First-principles data

[GGA-PBEsol] Fe2Ru9Zn (P4/mmm): net moment = 0.06 μB per atom